Simulation summary

formula	space group	method	first-neighbor distance r(Ti–Ge) [Å]	first-neighbor distance r(Ti–Sb) [Å]
Ti5Ge2Sb	I4/mcm	r2SCAN meta-GGA	2.59	2.80